Simulation summary

Task: estimate the PET-OMat-S (machine-learned potential) result for clinocervantite (SbO2).
Answer: unit cell volume 322.7 Å³ and number of atoms in the cell 24

Task: estimate the r²SCAN result for LuZr in #187.
Answer: cell volume 51.56 Å³, number of atoms in the cell 2 and volume per atom 25.78 Å³

Task: estimate the MACE-MPA-0+D3(BJ) (machine-learned potential) result for In3Al2AsSb4 in #5.
Answer: volume of the conventional unit cell (20 atoms) 615.0 Å³ and volume per atom 30.75 Å³

Q: What does GGA-PBEsol give for Cs2Sr2PBi in P4mm?
A: The unit cell volume (Z = 1) is 255.9 Å³.

Q: What does r²SCAN give for rhombohedral CsGeBr3?
A: The unit cell volume (hexagonal axes) is 550.6 Å³ and the number of formula units Z is 3.

Q: What does r²SCAN give for La3ScBiSb3 in #38?
A: The unit cell volume is 532.2 Å³ and the number of formula units Z is 2.

Task: estimate the GGA-PBE result for Lu3Mn9Ni2 in #71.
Answer: unit cell volume 413.8 Å³, number of formula units Z 2 and volume per atom 14.78 Å³

Task: estimate the PET-OMat-S (machine-learned potential) result for Sr4TeSeH4 in #10.
Answer: unit cell volume (Z = 1) 217.6 Å³

Task: estimate the GGA-PBEsol result for K2HgSiS4 in #121.
Answer: unit-cell volume (16 atoms) 440.3 Å³ and volume per atom 27.52 Å³

Task: estimate the EAM (force field) result for Ti3Pt2CuAl6 in #44.
Answer: volume of the conventional unit cell (Z = 2) 380.3 Å³

Q: What does GGA-PBE give for TiV in #187?
A: The unit cell volume (Z = 1) is 30.95 Å³.

Q: What does GGA-PBE give for La5ScO9 in #146?
A: The cell volume V (hexagonal axes, 45 atoms) is 730.6 Å³ and the volume per atom is 16.24 Å³.

Task: estimate the r2SCAN+U result for Mg2NiO4 in #74.
Answer: conventional cell volume (Z = 4) 280.6 Å³

Task: estimate the PET-MAD-S 1.6 (machine-learned potential) result for Tl2Na2TiTe4 in #21.
Answer: cell volume V (18 atoms) 756.1 Å³

Q: What does r²SCAN give for Ca3Cu5Ga6 in #59?
A: The unit-cell volume (28 atoms) is 479.4 Å³ and the volume per atom is 17.12 Å³.

Q: What does r2SCAN+U give for Ca2ZrMoO6 in #2?
A: The unit cell volume is 126.2 Å³ and the number of atoms in the cell is 10.

Task: estimate the HSE result for NiSn in #63.
Answer: volume of the conventional unit cell 128.0 Å³ and number of atoms in the cell 8

Q: What does PET-MAD-S 1.6 (machine-learned potential) give for Na4Cd4AsP3 in #215?
A: The unit cell volume is 263.0 Å³ and the number of formula units Z is 1.

Task: estimate the WC result for ZnInAsSe in R3m.
Answer: conventional cell volume (hexagonal axes, Z = 3) 304.8 Å³ and volume per atom 25.40 Å³

Q: What does EAM (force field) give for 4H-Cu in P63/mmc?
A: The unit cell volume is 47.12 Å³ and the number of atoms in the cell is 4.

Task: estimate the r²SCAN result for Ca2PbZrO6 in #2.
Answer: unit-cell volume 281.4 Å³ and number of formula units Z 2

Task: estimate the r²SCAN result for NaHgTlBi in #47.
Answer: volume of the conventional unit cell (4 atoms) 109.6 Å³ and volume per atom 27.39 Å³

Task: estimate the r2SCAN+rVV10 result for Pd4Ag7Au in #2.
Answer: unit cell volume (12 atoms) 193.3 Å³ and volume per atom 16.11 Å³

Task: estimate the GGA-PBEsol result for BaCdAsF in P4/nmm.
Answer: unit-cell volume 180.4 Å³ and number of formula units Z 2

Q: What does LAK give for Li2In2SiS6 in #9?
A: The volume of the conventional unit cell is 1008 Å³, the number of atoms in the cell is 44 and the volume per atom is 22.91 Å³.

Task: estimate the r²SCAN result for PbGeAs2 in #115.
Answer: unit-cell volume (4 atoms) 117.1 Å³

Task: estimate the GGA-PBE result for Lu3NTe3 in #189.
Answer: unit cell volume (7 atoms) 191.4 Å³

Q: What does rev-vdW-DF2 give for HfS2 in #227?
A: The unit cell volume (48 atoms) is 1073 Å³ and the volume per atom is 22.35 Å³.

Q: What does SevenNet-0 (machine-learned potential) give for SrCaCdGa in F-43m?
A: The volume of the unit cell (16 atoms) is 467.0 Å³.

Task: estimate the r²SCAN result for Ni2SnGe in #57.
Answer: unit cell volume 243.0 Å³ and number of atoms in the cell 16

Task: estimate the GGA-PBEsol result for Fe2CrO4 in #74.
Answer: volume of the unit cell 280.7 Å³ and number of atoms in the cell 28

Task: estimate the PET-OMAD-S (machine-learned potential) result for Cu2SnSiP4 in #40.
Answer: cell volume V 607.6 Å³, number of formula units Z 4 and volume per atom 18.99 Å³